InAl3P4 (space group P-43m); evGW0 from r²SCAN; lowest direct quasiparticle bandgap at the evGW₀ level: 2.76 eV